Formula; Symmetry; Case; Theory; Result
Co4PtNi; P6/mmm; (11-20) surface, 8.0 Å film; PBEsol+DMFT; electronic specific-heat coefficient γ 215.16 mJ/(mol K²)
ZrSnO4; Cmmm; -; first-order quasi-harmonic phonons in HSE06 (with r2SCAN's k-mesh correction); "coefficient of linear thermal expansion α_L at 300 K, averaged over directions (HSE06 hybrid functional) 3.3 ppm/K; mean linear thermal expansion coefficient from 300 to 1000 K calculated with HSE06 4.5 ppm/K; average Grüneisen parameter at 300 K (HSE06) 0.80; (∂P/∂T)_V at 300 K (HSE06) 2.02 MPa/K; HSE06 bulk modulus (Reuss average) at 300 K 202.7 GPa; C_p(300 K) from HSE06 114.0 J/(mol K)"
Y3GeSe2; Immm; -; r²SCAN; "ΔE_hull 0.0 meV atom⁻¹; cohesive energy 5.37 eV atom⁻¹; DOS(E_F) 0.27 per eV per atom; unrenormalised electronic heat capacity coefficient 3.84 mJ/(mol K²); ρ_calc 5.59 g/cm^3"
Mg2CdSe3; Cc; element: Cd; r2SCAN+rVV10, harmonic, at constant volume; C_v (r2SCAN, harmonic, T = 298 K) 139.2 J/(mol K)
Ti8BiSb2; C2/m; -; r²SCAN; "ΔE_hull 75 meV atom⁻¹; cohesive energy 4.39 eV atom⁻¹; DOS(E_F) 0.55 per eV per atom; unrenormalised electronic heat capacity coefficient 14.3 mJ/(mol K²); ρ_calc 6.68 g/cm^3; formation energy with SOC -0.303 eV atom⁻¹"
Pd6PtAg2; C2/m; -; r²SCAN; "ΔE_hull 20 meV atom⁻¹; cohesive energy 4.03 eV atom⁻¹; DOS(E_F) 1.10 per eV per atom; unrenormalised electronic heat capacity coefficient 23.40 mJ/(mol K²); ρ_calc 12.54 g/cm^3; formation energy with SOC -0.031 eV atom⁻¹"
SnZrMoSe6; P3m1; -; PBEsol+DMFT; electronic specific-heat coefficient γ 5.580 mJ/(mol K²)
Ag6NiF12; R-3; -; r2SCAN+U; "ΔE_hull 14 meV atom⁻¹; DOS(E_F) 0.36 per eV per atom; unrenormalised electronic heat capacity coefficient 16.1 mJ/(mol K²); ρ_calc 5.78 g/cm^3"
FeCoSi; Pnma; -1.2% biaxial strain parallel to (010); PBEsol+DMFT; electronic specific-heat coefficient γ 17.403 mJ/(mol K²)
La8CoGa3; P6_3mc; -; r²SCAN; "ΔE_hull 0.0 meV atom⁻¹; cohesive energy 4.12 eV atom⁻¹; DOS(E_F) 0.39 per eV per atom; unrenormalised electronic heat capacity coefficient 11.2 mJ/(mol K²); ρ_calc 6.61 g/cm^3"
LaPdCuZn; R3m; -; r²SCAN; "ΔE_hull 44 meV atom⁻¹; cohesive energy 3.85 eV atom⁻¹; DOS(E_F) 0.56 per eV per atom; unrenormalised electronic heat capacity coefficient 5.32 mJ/(mol K²); ρ_calc 7.75 g/cm^3"
Mg2Fe3Ge4; Fmmm; -; r²SCAN; "ΔE_hull 153 meV atom⁻¹; cohesive energy 3.66 eV atom⁻¹; DOS(E_F) 0.45 per eV per atom; unrenormalised electronic heat capacity coefficient 9.54 mJ/(mol K²); ρ_calc 5.95 g/cm^3"